First-principles data

| Formula | Space group | Theory | E_f [eV atom⁻¹] |
|---|---|---|---|
| NaZnSH | R-3m | rev-vdW-DF2 | -0.71 |
| LiTlUS3 | Cmcm | DFT (r2SCAN) | -1.43 |